DFT results

compound & symmetry & case & theory & deformation potential constant for holes [eV] \\
\hline
tetragonal Ag2ZnSiTe4 & #82 & temperature: 600, bands: hse06, carriers: holes, doping: 19 & strained cells' levels (r²SCAN, without spin-orbit coupling) & 2.4 \\